Simulation summary

Task: estimate the r2SCAN, with independent particles result for L12 MnPd₃.
Answer: film's extinction coefficient k at 365 nm 2.89 and film's refractive index n at 365 nm 2.11

Q: What does r2SCAN+U, with independent particles give for Ti₂NbO₃ (space group P6̄2m)?
A: The film's extinction coefficient k at 365 nm is 2.61 and the film's refractive index n at 365 nm is 2.14.